- RbB5O6(OH)4·2H2O (010) surface (Aea2), terminated by H over H: r2SCAN+rVV10 specific surface energy 0.25 J m-2
- Bi2SY3 (11-20) surface (P-3m1), 8.4 Å film: r2SCAN specific surface energy 0.90 J m-2
- YMoC2 (Pnma), (102) surface: PBEsol specific surface energy 1.93 J m-2
- BaHf4O12Pd3 (310) surface (Im-3): r2SCAN+rVV10 (remark: may be polar) specific surface energy 1.66 J m-2
- Cs2PbSe2 (011) surface (P2_1/c): r2SCAN+rVV10 (remark: perhaps lowered by a distortion) specific surface energy 0.20 J m-2
- In3SbSe3 (P3m1), (01-15) surface: r2SCAN+rVV10 (remark: may be polar) specific surface energy 0.68 J m-2
- Nb3Ru (P4/mmm), (221) surface: r2SCAN specific surface energy 2.44 J m-2
- BiInPb2 (110) surface (I4/mmm): r2SCAN specific surface energy 0.31 J m-2
- Ge6HfNb4Sb5TaTe (001) surface (P4mm): r2SCAN specific surface energy 0.27 J m-2
- CoCuNi (100) surface (P4/nmm), 3.7 Å film: SCAN+rVV10 (remark: doubtful: it includes the strain energy of another functional's geometry) specific surface energy 2.51 J m-2
- C8La (10-11) surface (P6/mmm), 9.5 Å film: LDA (remark: doubtful: it includes the strain energy of another functional's geometry) specific surface energy 1.93 J m-2
- Al4Cd2Cr3Te12 (01-12) surface (P-3m1): r2SCAN+rVV10 specific surface energy 0.52 J m-2
- BaO6PbSi2 (010) surface (Cmcm), terminated by Ba over 4 O: r2SCAN specific surface energy 0.66 J m-2